Simulation summary

Calculations on Li3Sc(BO3)2 (space group P21/c) with SCAN yield a calculated density of 2.67 g/cc.

Calculations on Cu4Si (space group Imma, no. 74) with r2SCAN yield a calculated density of 8.01 g/cc. In the lab, Cu4Si (phase not stated) shows a density of 7.53 g/cm³.

With HSE06, we obtain for CsKLiSb (space group R3m, no. 160) a calculated density of 2.919 g/cc, a mean nearest-neighbour distance of 3.334 angstrom, a lattice constant a of 5.236 angstrom and a mean distance d_avg of the 3 nearest atoms from the Sb site of 3.023 angstrom.

Calculations on Zn4Ge3Se10 (space group I-42d, no. 122) with r2SCAN+rVV10 yield a calculated density of 5.17 g/cc, an energy relative to the most stable decomposition products of 20 meV per atom and an E_coh of 3.23 eV/atom.

Calculations on CaCo5O10 (space group C2/c, no. 15) with r2SCAN+U yield a calculated density of 4.41 g/cc and an energy relative to the most stable decomposition products of 74 meV per atom.

With r2SCAN+rVV10, we obtain for AuBr (space group P42/ncm) (no spin) a calculated density of 8.45 g/cc and an E_coh of 2.75 eV/atom. Experiment gives AuBr (phase not stated) a density of 7.9 g/cm³ and a cohesive energy of 122.3 kcal/mol (298 K).

With r2SCAN+U+rVV10, we obtain for CaNi4O8 (space group R-3m) a calculated density of 4.37 g/cc and an energy relative to the most stable decomposition products of 46 meV per atom.

With r2SCAN+rVV10, we obtain for Li5PbBi5ZnCl24 (space group I-4) a calculated density of 4.29 g/cc, an energy relative to the most stable decomposition products of 22 meV per atom and an E_coh of 3.06 eV/atom.